First-principles data

When hexagonal V2O5 [P-62m] is calculated with r2SCAN+rVV10, the cell volume V (Z = 1) is 104.4 Å³.

We ran r²SCAN on tetragonal ZrWAg [P4/nmm] and found that its conventional cell volume is 109.9 Å³, its number of atoms in the cell is 6 and its volume per atom is 18.32 Å³.

When tetragonal PtZr2N2 [I4/mmm] is calculated with r²SCAN, the unit cell volume (10 atoms) is 129.5 Å³ and the volume per atom is 12.95 Å³.

We ran PET-OMat-S (machine-learned potential) on trigonal Al4AsSb3 [P3m1] and found that its unit cell volume is 228.1 Å³, its number of formula units Z is 1 and its volume per atom is 28.51 Å³.